Calculations on TiTa4B10 in P6/mmm (temperature: 300) with PET-MAD, anharmonic (SCPH), static frequency at 300 K, on a structure that the potential relaxed and DFT didn't yield a static ω(Γ) of the lowest optical branch at T = 300 K (SCPH, MLIP) of 82 cm⁻¹.